First-principles data

When wurtzite-stannite Cu2HgSiS4 is calculated with r2SCAN, the average static dielectric constant is 12.5, the average polar phonon energy is 22 meV and the mean energy of the phonon modes ⟨E_ph⟩ is 27 meV.
When Al4CO4 (Cmc21) is calculated with r2SCAN, the average static dielectric constant is 5.9, the average polar phonon energy is 96 meV and the mean energy of the phonon modes ⟨E_ph⟩ is 62 meV.